DFT results

PBE run on AlGaSnO₅ (No. 10) finished: cell volume = 374.4 Å³, number of atoms in the cell = 32
PBEsol run on Ti2InC (R3m) finished: cell volume (hexagonal axes, 12 atoms) = 176.2 Å³
r²SCAN run on CuCo₂S₄ (No. 227) finished: cell volume = 837.8 Å³, number of formula units Z = 8
r2SCAN+rVV10 run on Li₄Sr₃Ge₂N₆ (No. 12) finished: cell volume = 389.4 Å³, number of atoms in the cell = 30
PBEsol run on K4HgP2 (R-3m) finished: cell volume (hexagonal axes) = 732.9 Å³, number of atoms in the cell = 21, volume per atom = 34.90 Å³
r²SCAN run on Rh₂ZrGa (No. 225) finished: cell volume = 249.1 Å³, number of formula units Z = 4
PBEsol run on Hf₃CrN₄ (No. 221) finished: cell volume (8 atoms) = 87.88 Å³, volume per atom = 10.99 Å³
EAM (force field) run on TaCo₂ (No. 227) finished: cell volume (Z = 8) = 312.6 Å³
r²SCAN run on LaCoGe (No. 129) finished: cell volume = 127.0 Å³, number of atoms in the cell = 6
r²SCAN run on Pd₁₄PtTe (No. 38) finished: cell volume (32 atoms) = 491.5 Å³
r²SCAN run on Fe2CoAl (P4mm) finished: cell volume (4 atoms) = 47.24 Å³
MACE-MPA-0 (machine-learned potential) run on CaMg₆Lu (No. 187) finished: cell volume = 203.1 Å³, number of atoms in the cell = 8
r2SCAN+rVV10 run on CaO finished: cell volume (Z = 4) = 109.2 Å³
LDA run on fluorite-type SnO₂ finished: cell volume (Z = 4) = 128.3 Å³
r²SCAN run on Sc₃TiSb₄ (No. 65) finished: cell volume = 392.5 Å³, number of formula units Z = 2
HSE06 run on CoCuIn (No. 107) finished: cell volume (Z = 2) = 83.70 Å³, volume per atom = 13.95 Å³